DFT results

* hafnium tantalum titanium nitride Hf2TaTiN2 (space group Amm2, #38): PET-MAD-S 1.6 (machine-learned potential) cell volume (12 atoms) 168.5 Å³
* ordered BeSn0.5Si0.5As2 (space group Pc, #7): r²SCAN volume of the conventional unit cell (32 atoms) 658.9 Å³, volume per atom 20.59 Å³
* AuIF6 (space group Fm-3m, #225): vdW-DF3-opt2 unit cell volume 693.8 Å³, number of formula units Z 4, volume per atom 21.68 Å³
* C15H13N3O2 (space group Pc, #7): r2SCAN+rVV10 unit cell volume (Z = 2) 631.0 Å³, volume per atom 9.560 Å³